Computed values

| Compound | Symmetry | System | Functional | Surface EA [eV] |
|---|---|---|---|---|
| Sr4RhTaO8(021) slab | Cmmm, no. 65 | terminated by a half-occupied layer of Rh, with O beneath, from the bulk band edges | r²SCAN | 1.90 |